{"compound": "SnCaS₂", "space_group": "P4/mmm, tetragonal", "method": "PBEsol+D3(BJ)", "cell volume V [Å³]": 90.22, "number of formula units Z": 1}
{"compound": "Sn2ZrTiO6", "space_group": "P4mm", "method": "PBEsol", "cell volume V [Å³]": 134.5, "number of formula units Z": 1}
{"compound": "II-Nb₂Ni₄O₉", "method": "r²SCAN+U", "conventional cell volume (60 atoms) [Å³]": 636.0}
{"compound": "NbBaNO₂", "space_group": "P4mm, tetragonal", "method": "LDA", "cell volume V (5 atoms) [Å³]": 69.09, "volume per atom [Å³]": 13.82}
{"compound": "BiTlNa₂IBr₅", "space_group": "P1, triclinic", "method": "PET-OMat-S (machine-learned potential)", "unit-cell volume [Å³]": 370.1, "number of formula units Z": 1, "volume per atom [Å³]": 37.01}
{"compound": "lanthanum copper oxyselenide", "space_group": "P4/nmm, tetragonal", "method": "PBE", "unit-cell volume (Z = 2) [Å³]": 147.0}
{"compound": "sylvanite (AuAgTe₄)", "method": "r²SCAN+rVV10", "unit-cell volume (Z = 2) [Å³]": 340.7}
{"compound": "Mg₃GeTe", "space_group": "R3̄m, rhombohedral", "method": "r²SCAN+rVV10", "conventional cell volume (hexagonal axes, Z = 6) [Å³]": 777.9}
{"compound": "Cu₂LiGe", "space_group": "Fm3̄m, cubic", "method": "PBE", "volume of the unit cell [Å³]": 206.1, "number of atoms in the cell": 16}
{"compound": "iron aluminate spinel", "method": "PET-OMATPES (a learned potential that was trained on r²SCAN), at its own relaxed structure and not DFT's", "unit cell volume (Z = 8) [Å³]": 535.4, "volume per atom [Å³]": 9.560}
{"compound": "AlTiBr₅Cl", "space_group": "P1, triclinic", "method": "PBEsol", "unit-cell volume (8 atoms) [Å³]": 195.5}
{"compound": "CuNb₅", "space_group": "P4/mmm, tetragonal", "method": "r2SCAN", "conventional cell volume (6 atoms) [Å³]": 101.8, "volume per atom [Å³]": 16.97}
{"compound": "Co₃Lu₂Si₅", "space_group": "C2/c, monoclinic", "method": "r2SCAN", "volume of the conventional unit cell (Z = 4) [Å³]": 563.2, "volume per atom [Å³]": 14.08}
{"compound": "AlVTi₂C₂", "space_group": "P3m1, trigonal", "method": "r2SCAN", "volume of the conventional unit cell (12 atoms) [Å³]": 144.4}
{"compound": "Pb₂HgPdBa", "space_group": "P4/nmm, tetragonal", "method": "r2SCAN", "unit cell volume [Å³]": 286.1, "number of atoms in the cell": 10}
{"compound": "Mo2N", "space_group": "I41/amd", "method": "OFR2", "cell volume [Å³]": 142.2, "number of formula units Z": 4, "volume per atom [Å³]": 11.85}
{"compound": "BiMnSr₂O₆", "space_group": "Fm3̄m, cubic", "method": "PET-OMat-S (machine-learned potential)", "conventional cell volume (40 atoms) [Å³]": 552.9, "volume per atom [Å³]": 13.82}
{"compound": "GaNi", "space_group": "C2/m, monoclinic", "method": "r2SCAN", "cell volume V [Å³]": 255.2, "number of atoms in the cell": 20, "volume per atom [Å³]": 12.76}
{"compound": "Sc₂NiO₄", "space_group": "I4/mmm, tetragonal", "method": "r2SCAN", "conventional cell volume (Z = 2) [Å³]": 151.4}
{"compound": "SrBa₄O₅", "space_group": "I4/m, tetragonal", "method": "r2SCAN", "volume of the unit cell [Å³]": 409.6, "number of atoms in the cell": 20}
{"compound": "perovskite KZnF3", "space_group": "Pm-3m", "method": "PET-MAD-S 1.6 (machine-learned potential)", "volume of the conventional unit cell [Å³]": 66.08, "number of atoms in the cell": 5}
{"compound": "LaIrSe2S", "space_group": "Pnma", "method": "HSE06+D3", "volume of the conventional unit cell (Z = 4) [Å³]": 405.4, "volume per atom [Å³]": 20.27}
{"compound": "Mg₂SiSe₄", "space_group": "P3̄m1, trigonal", "method": "MACE-MPA-0 (machine-learned potential)", "conventional cell volume (Z = 2) [Å³]": 340.6}
{"compound": "La₈As₃NS₃", "space_group": "R3̄m, rhombohedral", "method": "GAM", "cell volume V (hexagonal axes, 45 atoms) [Å³]": 1326}